NbWB2 (Amm2) by PBEsol+DMFT → maximum long-time d-shell magnetic moment in the paramagnetic phase 0.051 Bohr magnetons, largest instantaneous d-electron local moment 1.677 Bohr magnetons, m*/m_band 1.032
B4C (Cm) by HSE06+D3 → calculated energy gap 3.79 eV; vs experiment: B4C (icosahedral, R-3m): band gap = 2.0 eV
ordered Hf0.5Ti0.5PdSn (Pm) by r2SCAN meta-GGA → 5d orbital population per Hf atom (occupied states) 2.9, Hf 5d-band center vs. VBM (occupied states) -2.35 eV, 3d orbital population per Ti atom (occupied states) 2.7, Ti 3d-band center vs. VBM (occupied states) -1.56 eV, 4d orbital population per Pd atom (occupied states) 9.2, Pd 4d-band center vs. VBM (occupied states) -4.07 eV
Sr2Mg2ZnAg3Si4 (Cm) by r2SCAN meta-GGA (remark: doubtful: it includes the strain energy of another functional's geometry) → mixing enthalpy with respect to P-3m1 SrMgAg2Si2 and P-3m1 SrMgZn2Si2 4.120 meV per atom
low-cristobalite AlPO4 (C2221) by r2SCAN meta-GGA → effective LO phonon energy ħω_LO 95 meV
W7N (I4/m), (103) surface by r2SCAN meta-GGA → surface energy 3.06 J m-2
ZnAl2Cl8 (C2/m) by HSE06 hybrid DFT → calculated energy gap 5.82 eV
Rb2VCl4F (P4/mmm) by r²SCAN+U+rVV10 → calculated energy gap 1.67 eV
MnZrI6 (P-31c) by r²SCAN+SOC → orbital moment μL of Zr for spins parallel to the c axis -0.004 Bohr magnetons, orbital magnetic moment of zirconium with spins along [1 −1 0] -0.003 Bohr magnetons
ordered Mg0.5Zn0.5Br2 (C2/m) by r²SCAN+rVV10 shifted to the HSE06 gap → optical absorption edge at 1 μm⁻¹ (direct transitions only) 4.76 eV, calculated absorption onset energy minus bandgap 0.12 eV, optical absorption edge at 10 μm⁻¹ (direct transitions only) 5.38 eV, direct contribution to the absorption coefficient at 589 nm 0.00 per μm, η_max of an ideal 0.5 μm thick solar cell (direct transitions only) 0.0 %
Yb2Cd(BO3)2 (C2/m) by r2SCAN meta-GGA → interband contribution to ε2 at 3 eV 0.93, interband contribution to ε2 at 5 eV 0.86
LaAgBi2 (P4/nmm) by DFT (PBEsol) → frequency of the lowest Γ-point optical mode (negative values denote imaginary frequencies) 39.76 1/cm
Na2PdH2 (I4/mmm) by r²SCAN+SOC (remark: The undoped crystal's own electrons and holes change the coefficient by 10 μV/K or more up to 10²⁰ per cm³ at 300 K, up to 10²¹ at 600 K and up to 10²¹ at 900 K, and the second set's often at heavier doping and lower temperature too. Those values, of which some even have their sign reversed, hang on the overlap, and on giving electrons and holes the same relaxation time. r2SCAN can close a real gap. HSE06 gives these bands no gap) → undoped conductivity σ divided by scattering time τ at 300 K 62 ×10¹⁸ per Ω m s, undoped conductivity σ divided by scattering time τ at 600 K 63 ×10¹⁸ per Ω m s, undoped conductivity σ divided by scattering time τ at 900 K 67 ×10¹⁸ per Ω m s
Pd5NiGe4 (Pm), uniaxial strain ∥ [100]: -1.5% by r2SCAN meta-GGA → longest Pd bond length in the first coordination shell 3.289 Å, average transverse strain 0.760 %
Ba2ZrS4 (Pnma) by r²SCAN+rVV10 → electron effective mass m* 0.61 mₑ
HgAuO2 (P-1) by HSE06 hybrid DFT → calculated smallest valence-to-conduction band separation at the same k-point 1.79 eV, calculated Eg^SOC 1.33 eV, calculated Eg^dir (with SOC) 1.77 eV
a-SiAlLaOxNy (Si:Al:La = 70:16:14, O:N = 60:40) by HSE06 hybrid DFT (remark: a learned potential made the glass) → calculated gap with tail states 4.570 eV
CaSiF6 (Fm-3m), holes by r²SCAN+SOC (remark: The holes are so heavy that they may hop rather than move in bands, which the calculation assumes) → absolute Seebeck coefficient S(T = 300 K) at doping level N = 1e+18 cm⁻³ 846 uV/K, absolute Seebeck coefficient S(T = 300 K) at doping level N = 1e+19 cm⁻³ 648 uV/K, absolute Seebeck coefficient S(T = 300 K) at doping level N = 1e+20 cm⁻³ 450 uV/K, absolute Seebeck coefficient S(T = 300 K) at doping level N = 1e+21 cm⁻³ 251 uV/K
Sc5Hf (Amm2) by r2SCAN meta-GGA → bulk modulus B0 64 GPa
Y4AgAl12 (Im-3m) by r2SCAN meta-GGA → optical reflectivity R at 450 nm 64 %, optical reflectivity R at 550 nm 58 %, optical reflectivity R at 633 nm 60 %, optical reflectivity R at 650 nm 60 %
Pd3Pt3In2 (Pmmm) by r2SCAN meta-GGA (remark: metallic, and in good metals electrons carry most of the heat) → B/G 3.64, vl 4.19 km/s, S-wave velocity VS 1.88 km/s, average sound velocity 2.12 km/s, ΘD 250 K, lower limit of lattice thermal conductivity 0.69 W/mK
Fe2PuCl8 (C2/m) by r²SCAN+U+rVV10 → density of states effective mass for electrons 9.4 mₑ, effective density of states for electrons at T = 300 K 7.2e+20 cm^-3, energy of the next same-spin conduction band above the lowest conduction band 0.22 eV, hole mass 19 mₑ, valence band DOS mass 12 mₑ, valence band effective density of states Nv at 300 K 1.1e+21 cm^-3
C9H12F9OP (R3c) by r²SCAN+rVV10 → m*h,∥c 1.9 mₑ
YRhGaAl4 (P4/mmm) by r2SCAN meta-GGA → formation energy -0.68 eV/atom